monoclinic MnTaO4 (space group P2/c, #13) by r2SCAN+U -> calculated least direct gap 0.93 eV, calculated band gap with spin-orbit coupling 0.93 eV
glassy Ca–Mg–Si–O (10 at.% Ca, 10 at.% Mg, 20 at.% Si and 60 at.% O), Cr_{Mg} by DFT-HSE06 (remark: this method failed its lab check; a learned potential made the glass; HSE06 spreads holes too much in silica; the carrier often lies away from the defect) -> standard deviation over sites of the transition level above valence band (+3/+1) 0.40 eV